Simulation summary

Calculations on PrP in Fm3̄m, cubic with HSE yield a Seebeck coefficient α at room temperature without doping of -3 uV/K, a Seebeck coefficient α at 600 K without doping of -6 uV/K and a Seebeck coefficient α at 900 K without doping of -8 uV/K. With Boltzmann equation in r2SCAN, with Li's mass set to 23, we obtain for VLiS₂ in P6₃/mmc, hexagonal (temperature: 300, mass of: Li, mass: 23.0) (remark: without scattering by spins) a r2SCAN lattice thermal conductivity κ_lat in the b direction at room temperature from the Boltzmann transport equation with one element's mass altered of 8.98 W/(m·K) and a phonon thermal conductivity in the c direction at room temperature from the BTE with r2SCAN force constants and one element assigned a different mass of 3.04 W/(m·K). With r²SCAN, we obtain for MnCrV₂ in P4/mmm, tetragonal a ⟨V_Bader⟩(V) of 11.2 Å³, a ⟨V_Bader⟩(Cr) of 13.8 Å³ and a ⟨V_Bader⟩(Mn) of 14.6 Å³. Calculations on BeLiRbF₄ in P6₃, hexagonal with r²SCAN yield a hole mass parallel to the c-axis of 5.0 m0. Calculations on BiAl₂SbO₈ in Immm, orthorhombic with MACE-MPA-0 (machine-learned potential) yield a mean atomic volume of 11.1 Å3/atom. Calculations on SnWO5 in Cm with r²SCAN yield a mean atomic volume of 14.1 Å3/atom. With r2SCAN+U, we obtain for Cu₃GeO₄ in I4̄2m, tetragonal a computed electronic band gap of 0.00 eV. Calculations on La2MoCrC3 in Cm with r²SCAN yield a magnetization M of 0.00 μB/atom. Calculations on AuAg₂ in I4/mmm, tetragonal (under biaxial strain of +2% in the (001) plane) with HLE17 yield a D(E) averaged from about 0.2 eV below to about 0.2 eV above EF of 0.236 states/eV per atom and an average Fermi velocity of 12.73 10⁵ m/s. With r²SCAN, we obtain for Sn₃In₃Ni₄ in P2/m, monoclinic (superlattice period 1 + 1) a ΔEf of -0.12 eV/atom. Calculations on Al₁₁Ti₅ in P4mm, tetragonal with r²SCAN yield a 400–700 nm absorption cross section per volume of a sphere in water in the small-particle limit of 12 μm²/μm³ and a 700–1350 nm absorption cross section per volume of a sphere in water in the small-particle limit of 4.2 μm²/μm³. Calculations on the InAs₁₋ₓPₓ (x = 0.9375)/InAs₁₋ₓPₓ (x = 0.25) heterojunction, coherently strained to (001)-oriented AlAs₀.₂₅Sb₀.₇₅ with HSE06 with spin–orbit coupling yield a conduction band lineup (InAs₀.₇₅P₀.₂₅ measured from InAs₀.₀₆₂₅P₀.₉₃₇₅) of -0.314 eV, a valence band lineup (InAs₀.₀₆₂₅P₀.₉₃₇₅ measured from InAs₀.₇₅P₀.₂₅) of -0.186 eV, a computed energy gap of InAs₀.₀₆₂₅P₀.₉₃₇₅ of 1.039 eV and a computed energy gap of InAs₀.₇₅P₀.₂₅ of 0.539 eV. With HSE, we obtain for RuOCl₂ in Immm, orthorhombic a maximum absolute local magnetic moment on Ru (atomic-sphere integration) of 0.77 Bohr magnetons. Calculations on Rh₂CrCa in P4/mmm, tetragonal (pressurized to 6 GPa) with HSE yield a computed electronic band gap of 0.00 eV. Calculations on a Tb dopant on a Ge site in Ge₃TeSe₂ in P3m1, trigonal (lattice site 1a (0 0 0), growth environment most favourable for its incorporation) with r2SCAN+rVV10 with HSE06 band edges yield a formation energy (EF = Eg/2) of 1.06 eV. With r2SCAN+U and HSE06, we obtain for NbMnLaCaO₆ in Pc, monoclinic a wavenumber of the most intense infrared band of 331 cm^-1, an infrared intensity IIR of the strongest IR-active phonon of 1085 km/mol, a combined IR intensity of all vibrational modes of 11489 km/mol and a frequency of the highest polar LO mode of 727 cm^-1. With HSE, we obtain for C₂₄H₂₆Cr in P1̄, triclinic a computed minimum direct band gap of 2.07 eV. With r2SCAN+rVV10, we obtain for cubic AlSb(110) on a chalcopyrite CuAlTe₂(110) substrate, fit 2 (remark: this method missed its lab check) a valence band lineup (AlSb measured from CuAlTe₂) of 0.10 eV and a conduction band lineup (AlSb measured from CuAlTe₂) of -0.21 eV. Calculations on Au₂PtRh in P4mm, tetragonal with r²SCAN yield a product of resistivity and electron mean free path along the least favourable axis of 19.5 ×10⁻¹⁶ Ω m². With r2SCAN+rVV10 shifted to the HSE06 gap, we obtain for NbKOBr₄ in C2, monoclinic an E_onset (direct absorption, α = 1/μm) of 2.84 eV, a computed absorption onset relative to the band gap of 0.04 eV, an E_onset (direct absorption, α = 10/μm) of 2.99 eV, a direct absorption coefficient at 589 nm of 0.00 per μm and an ideal solar cell efficiency η (thickness L = 0.5 μm, direct absorption) of 6.5 %. With r²SCAN, we obtain for IrCa₂Si₂ in C2/m, monoclinic an elastic stiffness C46 of 1.9 GPa. With r²SCAN, we obtain for Al₄Ga₃Zn₄ in Amm2, orthorhombic an elastic stiffness C44 of 16.8 GPa, an elastic stiffness C55 of 4.8 GPa and an elastic stiffness C66 of 11.4 GPa. Calculations on InCeOS₂ in P4/nmm, tetragonal with HSE yield a maximum absolute local magnetic moment on Ce (atomic-sphere integration) of 0.84 Bohr magnetons. With GGA-PBEsol, we obtain for a (100) slab of Ni₅Ru₄V₄ in I4/m, tetragonal (13.8 Å slab) a surface energy of 3.12 J/m2. Calculations on AlGa₂Zr₆ in P6̄2m, hexagonal with HSE yield a D(E) averaged from about 0.2 eV below to about 0.2 eV above EF of 0.796 states/eV per atom. Calculations on FeSr₂O₃Br in P4/nmm, tetragonal with r2SCAN+U+rVV10 yield a 3d-projected electron count per Fe site in the occupied bands of 5.7, a barycentre of the filled part of the Fe 3d band referenced to the valence band edge Ev of -5.24 eV, a 2p-projected electron count per O site in the occupied bands of 5.3, a barycentre of the filled part of the O 2p band referenced to the valence band edge Ev of -2.13 eV, a 4p-projected electron count per Br site in the occupied bands of 5.7 and a barycentre of the filled part of the Br 4p band referenced to the valence band edge Ev of -2.14 eV. Calculations on Ba₃Ge₄Si₂ in C2/m, monoclinic with r²SCAN yield an unscreened plasma energy of the conduction electrons of 2.53 eV, a lowest bare plasma energy over all polarisations of 1.95 eV, a position of the lowest plasmon resonance of 11.57 eV, a total solar absorptance of an opaque surface of 60 %, a VLT (10 nm film) of 31 % and an energy width ΔE of the hyperbolic window of 0.00 eV. Calculations on CsHSO₄ in P2₁/m, monoclinic with r²SCAN yield an elastic stiffness C44 of 11.0 GPa, an elastic stiffness C55 of 12.9 GPa, an elastic stiffness C66 of 7.2 GPa, an elastic stiffness C15 of -3.9 GPa, an elastic stiffness C25 of -3.4 GPa and an elastic stiffness C35 of -0.4 GPa. Calculations on In5As3S3 in Pmm2 with r2SCAN+rVV10 and r2SCAN yield a Fröhlich coupling constant α for electrons of 0.356, an electron polaron binding energy of 8.1 meV, a m*_pol (electron) of 0.11 m0, a Fröhlich coupling constant α for holes of 0.718, a hole-polaron binding energy Eb of 17 meV and an effective mass of the hole polaron of 0.39 m0. With r²SCAN, we obtain for Sn₂La₅Si₂ in Cmce, orthorhombic a net spin moment with SOC of 1.03 μB per formula unit. With GGA-PBEsol, we obtain for N substituting for O (site 1 of 2) in NaLa2TaO6 in R3 (1 in 24) a total spin magnetic moment of the cell of 1 Bohr magnetons and a maximum atom-resolved spin moment of 0.610 Bohr magnetons. Calculations on IrAsTe in Pmn21 (-2% biaxial strain in the (100) plane) with GGA-PBEsol yield a mean atomic volume of 19.8 Å3/atom.